Simulation summary

## triclinic Zn$_3$(PO$_4$)$_2$ (P$\bar{1}$, triclinic)
DFT-HSE06 results
unit cell volume (Z = 1): 148.6 Å³

## L12 PtPd3 (Pm-3m)
PET-OMat-S (machine-learned potential) results
unit cell volume: 61.30 Å³
number of atoms in the cell: 4

## tetragonal KInTe$_2$ (I4/mcm, tetragonal)
DFT-HSE06 results
conventional cell volume (Z = 4): 567.0 Å³
volume per atom: 35.44 Å³

## trigonal ZnGeN$_2$ (P3m1, trigonal)
AM05 results
conventional cell volume: 46.60 Å³
number of formula units Z: 1

## tetragonal HgAl$_2$SiSb$_4$ (I$\bar{4}$, tetragonal)
DFT-r2SCAN results
unit cell volume (Z = 2): 477.8 Å³
volume per atom: 29.86 Å³

## NdAg6Zn6 (Immm, no. 71)
DFT-r2SCAN results
unit-cell volume: 439.1 Å³
number of formula units Z: 2

## Ta2O5 (Pmmn)
DFT-PBE results
conventional cell volume: 197.9 Å³
number of formula units Z: 2

## cubic Kr (Fm$\bar{3}$m, cubic)
HSE06+D3 results
cell volume V: 218.2 Å³
number of atoms in the cell: 4

## monoclinic TiRuO$_4$ (P2$_1$/c, monoclinic)
DFT-r2SCAN results
unit cell volume (Z = 12): 753.1 Å³
volume per atom: 10.46 Å³

## La4Pd3Pt (Pmm2)
DFT-r2SCAN results
cell volume V: 204.2 Å³
number of atoms in the cell: 8
volume per atom: 25.52 Å³

## YSn4Ta3O13 (P1)
DFT-r2SCAN results
cell volume V (21 atoms): 314.8 Å³

## tetragonal BeCdSiO$_4$ (I$\bar{4}$, tetragonal)
TM results
conventional cell volume (14 atoms): 158.0 Å³

## tetragonal V$_2$Ni$_2$Au (P4/mbm, tetragonal)
DFT-PBEsol results
unit cell volume (Z = 2): 126.7 Å³
volume per atom: 12.67 Å³

## monoclinic PdNi$_2$Sn$_4$ (C2/m, monoclinic)
MACE-MPA-0 (machine-learned potential) results
volume of the unit cell: 270.4 Å³
number of formula units Z: 2

## Fr2PtSb2 (Cmcm)
r2SCAN+rVV10 results
unit-cell volume: 801.0 Å³
number of formula units Z: 4

## Fe3NiB4 (Imm2)
DFT-PBEsol results
conventional cell volume (Z = 2): 124.4 Å³

## orthorhombic Pd$_4$Ag (Immm, orthorhombic)
PET-OMAD-S (machine-learned potential) results
cell volume (Z = 2): 149.2 Å³

## Rb2Bi(IO3)5 (Aem2)
DFT-r2SCAN results
unit cell volume: 1610 Å³
number of formula units Z: 4

## orthorhombic YPd (Cmcm, orthorhombic)
rMS-RPBEl results
volume of the conventional unit cell (Z = 4): 180.7 Å³

## rhombohedral Ag$_3$Sn$_3$Se$_8$ (R$\bar{3}$m, rhombohedral)
r2SCAN+rVV10 results
volume of the conventional unit cell (hexagonal axes, Z = 3): 1065 Å³

## monoclinic CuSnCl$_3$ (Pm, monoclinic)
DFT-PBEsol results
unit cell volume (Z = 1): 132.9 Å³

## Ge3Si3N8 (Pm)
DFT-PBEsol results
cell volume: 159.3 Å³
number of formula units Z: 1
volume per atom: 11.38 Å³

## MgCNi3 (Pm-3m)
DFT-PBE results
cell volume V: 55.73 Å³
number of formula units Z: 1
volume per atom: 11.15 Å³

## double perovskite Ba$_2$LuTaO$_6$
DFT-PBE results
unit cell volume (Z = 4): 604.6 Å³
volume per atom: 15.11 Å³